PBE predicts that Fe1 Ge8 Lu4 (space group Pmm2) (remark: another spin order may be lower) has a total magnetic moment per formula unit of 0.92 μB.

r²SCAN+rVV10 gives Mo1 Nb2 O7 (space group P2_1/c) a total magnetic moment per formula unit of 0.00 μB.

r²SCAN+U gives Mn2 O8 Sr3 Y1 (space group Amm2) a total magnetic moment per formula unit of 7.0 μB.

AM05 gives Au2 Ti1 (space group I4/mmm) a total magnetic moment per formula unit of 0.04 μB.